strontium lanthanum neptunium oxide SrLaNpO₆ in P3̄1c, No. 163 | HSE06 | calculated least direct gap 3.01 eV | calculated band gap with spin-orbit coupling 2.67 eV | calculated least direct gap with spin-orbit coupling 2.68 eV
amorphous germanium-selenium (45 at.% Ge and 55 at.% Se) | r²SCAN+rVV10 (remark: a learned potential made the glass; this method failed its lab check; its conductivities tend to be low) | Allen-Feldman thermal conductivity at 300 K 0.196 W/(m K) | thermal diffusivity at 300 K 0.136 mm²/s
C₂Cl₃Cs₂NO₅Ru in P1̄, No. 2 | r²SCAN | elastic constant (C44) 9.3 GPa | elastic constant (C55) 8.3 GPa | elastic constant (C66) 5.2 GPa | elastic constant (C14) 3.5 GPa | elastic constant (C15) 1.7 GPa | elastic constant (C16) 0.1 GPa
Br₅ClOsRb₂ in I4mm, No. 107 | r²SCAN+rVV10 shifted to the HSE06 gap | calculated onset above band gap 1.20 eV | onset of direct absorption at 10 per μm 2.66 eV | direct absorption at 589 nm 0.33 per μm | efficiency of an ideal solar cell 0.5 μm thick by direct absorption 7.3 %
Sb₂Se₃ (100) [Pnma]/Sr₂Nb₂O₇ (010) [Cmc2₁] stack | r²SCAN+rVV10 with HSE06 band edges | valence offset (film less substrate) 2.31 eV | conduction offset (film less substrate) -0.40 eV
LiCa4B3N6 in Im-3m, electrons | r²SCAN with spin–orbit coupling | Seebeck coefficient at 300 K (doping 1e+18 per cm³) -383 μV/K | Seebeck coefficient at 300 K (doping 1e+19 per cm³) -194 μV/K | Seebeck coefficient at 300 K (doping 1e+20 per cm³) -60 μV/K
vanadium aluminum nitride V₃Al₂N in P4₁32, No. 213 | r²SCAN | field gradient Vzz (V) 4.80 ×10²¹ V/m² | field gradient's asymmetry (V) 0.27 | quadrupole coupling size (V) 6.03 MHz | highest NQR line (V) 1.28 MHz | field gradient Vzz (Al) -0.72 ×10²¹ V/m² | field gradient's asymmetry (Al) 0.00
SrVHO2 in P4/mmm | r²SCAN | mean Bader charge (Sr) 1.58 e | mean Bader charge (V) 1.76 e | mean Bader charge (O) -1.37 e | mean Bader charge (H) -0.61 e
barium gold thallium iodide Ba₆Au₂TlI₃ in C2/m, No. 12 | r²SCAN+rVV10 | plasma frequency 1.42 eV | rms Fermi velocity 2.79 ×10⁵ m/s | resistivity times mean free path 73.6 ×10⁻¹⁶ Ω m² | lowest plasma frequency 0.65 eV | highest plasma frequency 1.73 eV | resistivity times mean free path along best axis 48.9 ×10⁻¹⁶ Ω m²
W-Ir-Al compound WIr₅Al₄ in P4/mmm, No. 123 | r²SCAN | elastic constant (C11) 500 GPa | elastic constant (C12) 141 GPa | elastic constant (C13) 203 GPa | elastic constant (C33) 369 GPa | elastic constant (C44) 173 GPa | elastic constant (C66) 150 GPa
Sr-Zn-Al compound Sr₂ZnAl₃ in Pmm2, No. 25 | r²SCAN | resistivity times mean free path along worst axis 33.6 ×10⁻¹⁶ Ω m²
(NH4)2PuCl6 in Fm-3m | HSE06 | calculated least direct gap 3.12 eV